DFT results

formula & space group & case & theory & remark & result \\
\hline
Al$_{2}$La$_{6}$SiS$_{14}$ & P3 & electrons in the conduction band & HSE06 + SOC & - & Seebeck coefficient (1e+18 cm⁻³ doping, 900 K) -641 uV/K; Seebeck coefficient (1e+19 cm⁻³ doping, 900 K) -443 uV/K; Seebeck coefficient (1e+20 cm⁻³ doping, 900 K) -247 uV/K; Seebeck coefficient (1e+21 cm⁻³ doping, 900 K) -63 uV/K \\
Cd$_{7}$S$_{5}$SeTe & R3m & - & DFT-HSE06 & - & calculated smallest valence-to-conduction band gap at the same k-point 0.728 eV \\
AuSc$_{3}$O & P4/mbm & - & DFT-r2SCAN & metallic, and in good metals electrons carry most of the heat & Pugh's ductility index (B/G) 1.63; longitudinal sound velocity 5.72 km s⁻¹; transverse elastic wave velocity v$_{t}$ 3.33 km s⁻¹; average acoustic velocity 3.69 km s⁻¹; Debye temperature T$_{D}$ 431 K; minimum lattice thermal conductivity 1.1 W/mK \\
Co$_{5}$As$_{2}$ & P6$_{3}$cm & - & DFT-r2SCAN & - & μ$_{0M}$ 0.79 T; spin polarization ratio at the Fermi level -44 % \\